r2SCAN meta-GGA run on Ru4AgGa5 [P4/mmm, no. 123] finished: ρλ along the worst axis = 27.7 ×10⁻¹⁶ Ω m²